First-principles data

[r²SCAN] cubic K₆Bi₂SC₄O₁₆ [Fd-3]: unit cell volume (Z = 8) = 3736 Å³
[mBEEF] In4CN2O [I-42m]: unit cell volume (16 atoms) = 258.0 Å³, volume per atom = 16.12 Å³
[vdW-DF3-opt2] cubic Zn₃CdO₄ [Pm-3m]: unit cell volume = 87.27 Å³, number of formula units Z = 1
[GGA-PBEsol] Pb3STe2 [P3m1]: unit cell volume (Z = 2) = 461.9 Å³
[r²SCAN] hexagonal Ti₅PtSb₃ [P6₃/mcm]: unit cell volume = 325.6 Å³, number of formula units Z = 2
[BEEF-vdW] cubic SrTiO3 [Pm-3m]: unit cell volume (5 atoms) = 61.55 Å³
[DFT-LDA] trigonal Ti₃SO₅ [P31m]: unit cell volume = 118.1 Å³, number of formula units Z = 1
[r²SCAN] tetragonal Ca₄SiO₂ [I4/mmm]: unit cell volume (140 atoms) = 2678 Å³, volume per atom = 19.13 Å³
[r²SCAN] Zn4STe3 [I-42m]: unit cell volume (16 atoms) = 417.0 Å³
[revTPSS] rock-salt GaTe: unit cell volume = 196.6 Å³, number of formula units Z = 4
[HSE12s] hexagonal AlB₂ [P6/mmm]: unit cell volume (3 atoms) = 25.21 Å³, volume per atom = 8.405 Å³
[PET-OMat-S (machine-learned potential)] tetragonal GeZn₂PAs [P4mm]: unit cell volume = 104.5 Å³, number of formula units Z = 1
[MACE-MPA-0 (machine-learned potential)] cubic BaSrZrTiO₆ [F-43m]: unit cell volume = 553.7 Å³, number of formula units Z = 4
[r²SCAN] rhombohedral DyCo₁₂B₆ [R-3m]: unit cell volume (hexagonal axes, Z = 3) = 555.2 Å³
[r2SCAN+D3(BJ)-ATM] Nb11Ta [Cmmm]: unit cell volume (Z = 2) = 428.1 Å³
[GGA-PBE] monoclinic VCoB₈ [P2₁/c]: unit cell volume (Z = 2) = 150.0 Å³